Calculated properties

[DFT-HSE06] ordered Hf0.5Zr0.5O2 (Pc), vacancy-Ta pair (V_Zr–Ta_Hf), ordered alloy structure (remark: the host may rearrange around Ta_Hf–v_Zr(0); Ta_Hf–v_Zr can rearrange into a lower defect): net spin moment (charge 0) = 1 μB
[DFT-r2SCAN] MgTiPt (P-3m1): mean Bader charge (Mg) = 1.54 e, mean Bader charge (Ti) = 1.39 e, mean Bader charge (Pt) = -2.93 e
[DFT-r2SCAN] MoB3 (R-3m): colour CIELAB (L*) = 73, colour CIELAB (a*) = 1, colour CIELAB (b*) = -7, colour CIELAB (C*) = 7
[DFT-r2SCAN] Ni2CuZn (P4/mmm): electrons per atom (filled shells, Ni 3d) = 9.0, band centre from the Fermi level (filled shells, Ni 3d) = -1.45 eV, electrons per atom (filled shells, Cu 3d) = 9.8, band centre from the Fermi level (filled shells, Cu 3d) = -2.91 eV, electrons per atom (filled shells, Zn 3d) = 10, band centre from the Fermi level (filled shells, Zn 3d) = -7.24 eV
[DFT-r2SCAN] hexagonal strontium magnesium fluoride Sr4Mg3F14 (P-62m) (remark: signs depend on the cell's orientation): second-harmonic coefficient (d11) = -0.03 pm/V
[DFT-HSE06] Ca2(CO3)F2 (Pbcn): electronic permittivity = 2.50, refractive index = 1.58, birefringence = 0.081, reflectance below the gap = 0.051, electronic polarisability = 7.43 Å³ per formula unit [observed: refractive index 1.593 (brenkite, at 589 nm, greatest principal value)]
[DFT-r2SCAN] ZnF3 (R-3c) (remark: may be too low, without LO-TO splitting): highest phonon frequency = 520 cm-1
[DFT-r2SCAN] orthorhombic ordered In0.8Ga0.2Sn (Cmmm): permittivity at 633 nm (ε1) = -40, permittivity at 633 nm (ε2) = 25
[r²SCAN+rVV10] K5Na3Br8 (R-3m): hole mass (in the ab plane) = 3.0 m_e, hole mass (along c) = 3.0 m_e
[DFT-HSE06] monoclinic rubidium actinium vanadium sulfide RbAcVS4 (P2_1/m): computed band gap = 1.89 eV
[DFT-HSE06] amorphous HfSiO4, interstitial O, mean over sites (remark: this method failed its lab check; a learned potential made the glass): transition level above valence band (0/-2) = 2.16 eV, transition level below conduction band (0/-2) = 3.78 eV
[mBEEF] Na3VO4 (P-43m) (remark: doubtful): hole mass (harmonic mean over directions) = 7.161 m_e
[DFT-r2SCAN] V2Ru (I4/mmm): density = 8.52 g/cm³, energy above competing phases = -10 meV/atom, cohesive energy = 5.57 eV/atom, states at Fermi level = 0.67 per eV per atom
[DFT-r2SCAN] trigonal thallium barium uranium oxide Tl2Ba3UO9 (P-3m1): energy above hull = 26 meV/atom, cohesive energy = 5.20 eV/atom, density = 8.08 g/cm³, formation energy with spin-orbit coupling = -2.452 eV/atom
[optB86b-vdW] hexagonal intermetallic NiSn (P6_3/mmc), with the lattice vectors of AuSn: net moment = 0.00 μB per atom
[r²SCAN with HSE06's shift] glassy Te34Ge28S28In10 (remark: a learned potential made the glass; this method failed a lab check: Tauc gap, between like materials): computed Tauc gap = 0.751 eV